Calculated properties

TlBiMgBr$_{6}$ (#163) | r2SCAN+rVV10 shifted to the HSE06 gap | refractive index n (λ → ∞) 2.08 | high-frequency dielectric constant ε$_{∞}$ 4.34 | index of refraction n for 589 nm light 2.19 | birefringence Δn at long wavelengths 0.033 | 589 nm birefringence 0.038 | ν$_{d}$ 14
Ti3Po2O10 (P1) | DFT-r2SCAN | shear modulus 40 GPa | Young's modulus (Y) 103 GPa
Ge$_{6}$W$_{8}$Mo$_{3}$As$_{6}$Te$_{5}$Se$_{2}$S$_{15}$ (#143) | r2SCAN+rVV10 | ΔH$_{f}$ -0.54 eV per atom
Rb2Pt3US6 (Fmmm) | DFT-r2SCAN | magnetic moment per atom 0.17 μB per atom
PrNi$_{4}$B (#191) | DFT-r2SCAN | V$_{zz}$ at the B nucleus -0.44 ×10²¹ V/m² | asymmetry parameter η of the B EFG tensor 0.00 | magnitude of the B quadrupole coupling constant 0.432 MHz | highest B NQR frequency 0.216 MHz
Ge2Sn3S6Se4 (P3m1) | r2SCAN+D3(BJ) | ΔH$_{f}$ -0.39 eV per atom
Ti$_{6}$Os$_{5}$Zn (#123) | DFT-PBEsol | ρ 12.51 g/cm^3 | electronic DOS g(E$_{F}$) 0.23 per eV per atom
Tl2Co3Cl8 (C2/m) | DFT-HSE06 | calculated smallest direct gap 3.73 eV | calculated band-gap energy (incl. SOC) 3.72 eV
Ba$_{2}$PdPt$_{4}$Sn$_{3}$ (#115) | DFT-r2SCAN | volume 23.5 A^3/atom
Cs$_{2}$YInI$_{6}$ (#225) | r2SCAN+rVV10 shifted to the HSE06 gap | refractive index n (λ → ∞) 2.02 | high-frequency dielectric constant ε$_{∞}$ 4.08 | index of refraction n for 589 nm light 2.14 | ν$_{d}$ 11 | lowest photon energy with direct absorption coefficient α$_{dir}$ ≥ 1 μm⁻¹ 3.12 eV | calculated optical absorption onset relative to E$_{g}$ 0.19 eV
Rb$_{2}$Pd$_{3}$Se$_{4}$ (#70) | r2SCAN+rVV10 shifted to the HSE06 gap | real part of the refractive index for E ∥ a at 589 nm 3.33 | refractive index n along [010] at λ = 589 nm 3.27 | refractive index n in the crystallographic c direction at λ = 589 nm 3.91
RbNa$_{2}$NiO$_{2}$ (#139) | DFT-r2SCAN | E$_{hull}$ 21 meV/atom | cohesive energy (E$_{coh}$) 3.40 eV per atom | ρ 3.65 g/cm^3
Tc$_{3}$Fe$_{13}$ (#38), (011) surface plane | DFT-r2SCAN | γ$_{surf}$ 2.68 J/m²
Ag3In5 (Pmmm) | PET-MAD-S 1.6 (machine-learned potential) | ΔH$_{f}$ 0.01 eV per atom
Mn4Cr3Se8 (R-3m) | DFT-r2SCAN | plasma energy ħω_p 1.86 eV | RMS Fermi velocity 2.92 ×10⁵ m/s | resistivity–mean free path product (ρλ) 43.8 ×10⁻¹⁶ Ω m² | smallest intraband plasma frequency 1.83 eV | ω$_{p}$,max 1.88 eV | ρ$_{0λ}$ along the best axis 43.6 ×10⁻¹⁶ Ω m²
Ca$_{2}$Rh$_{3}$PdSb$_{4}$ (#115) | DFT-r2SCAN | Ca 3d projected DOS at the Fermi level (states/eV per Ca atom) 0.33 | Rh 4d projected DOS at the Fermi level (states/eV per Rh atom) 0.62 | Pd 4d projected DOS at the Fermi level (states/eV per Pd atom) 0.33 | Sb 5s projected DOS at the Fermi level (states/eV per Sb atom) 0.052 | Sb 5p projected DOS at the Fermi level (states/eV per Sb atom) 0.41
Ba$_{2}$YInTe$_{5}$ (#36) | r2SCAN+rVV10 (remark: without LO-TO splitting) | top zone-centre optical mode 201 cm-1
Ta$_{2}$TiW$_{3}$ (#65) | DFT-HSE06 | calculated band gap 0.00 eV
NiPtF6 (R-3), -0.75% biaxial strain in the (10-10) plane | r2SCAN+rVV10 | largest local spin magnetic moment μ$_{spin}$ 1.730 Bohr magnetons | strain energy E$_{s}$ 0.436 meV/atom | mean in-plane stress σ$_{∥}$ (positive = tensile) -0.793 GPa
Dy$_{3}$FeGaSe$_{7}$ (#173) | DFT-r2SCAN | elastic stiffness constant C$_{11}$ 92.1 GPa | elastic stiffness constant C$_{12}$ 37.9 GPa | elastic stiffness constant C$_{13}$ 38.9 GPa | elastic stiffness constant C$_{33}$ 95.3 GPa | elastic stiffness constant C$_{44}$ 29.2 GPa
Zr2AsSe (P4/mmm) | DFT-r2SCAN | shear modulus 55 GPa | Young's modulus (Y) 143 GPa
Mg3Pt2Cu (Cmmm) | DFT-r2SCAN | imaginary dielectric function ε$_{2}$ (interband only) at 0.5 eV 95 | imaginary dielectric function ε$_{2}$ (interband only) at 0.75 eV 67 | imaginary dielectric function ε$_{2}$ (interband only) at 1 eV 28 | imaginary dielectric function ε$_{2}$ (interband only) at 1.25 eV 17 | imaginary dielectric function ε$_{2}$ (interband only) at 1.5 eV 14 | imaginary dielectric function ε$_{2}$ (interband only) at 2 eV 11
pentacopper silicide (Cu$_{5}$Si) (#189), uniaxial strain ∥ [11$\bar{2}$0]: -2% | DFT-r2SCAN | N(E) within ~0.2 eV of E$_{F}$ 0.289 states/eV per atom | strain energy E$_{s}$ 1.765 meV/atom | applied uniaxial stress (σ > 0 for tension) -1.863 GPa
Fe$_{2}$Rh$_{5}$Si (#123) | DFT-r2SCAN | ΔH$_{f}$ -0.32 eV per atom
Mg3Pt3Ga2 (P63/mcm) | DFT-r2SCAN | Ga–Ga nearest-neighbor distance 2.61 Å | shortest Mg–Pt bond length 2.68 Å | shortest Pt–Ga bond length 2.68 Å
Bi$_{3}$SbO$_{7}$ (#2) | DFT-r2SCAN | average Bader volume of Bi 19.1 Å3 | average Bader volume of Sb 9.1 Å3 | average Bader volume of O 14.1 Å3
LaHfCo$_{6}$B$_{4}$ (#47) | DFT-r2SCAN | bulk modulus B 217 GPa
Y$_{4}$As$_{3}$ (#166) | r2SCAN+rVV10 | magnetic moment per atom 0.00 μB per atom
Ti2AgZnGa2 (P-6m2), at 12 GPa | DFT-PBEsol | lowest optical-branch frequency at the BZ center (negative for an imaginary mode) 64.62 cm-1
bismuth metasilicate (Bi$_{2}$SiO$_{5}$) (#15) | DFT-r2SCAN | hole effective mass at 2° from the normal to the ab plane 4.0 mₑ | b-axis hole effective mass 5.3 mₑ | hole effective mass m$_{h}$* at 2° from [100] 9.8 mₑ
SrTiF6 (Fm-3m), In substituting for Ti, 1 in 4 | LDA+U | net spin magnetic moment per cell 0.993 Bohr magnetons | largest local spin magnetic moment μ$_{spin}$ 0.106 Bohr magnetons
ordered Nb$_{0.5}$Ta$_{0.5}$WSi (#42) | DFT-r2SCAN | electron-phonon coupling constant λ 0.772 | 300 K electron mean free path 2.630 nm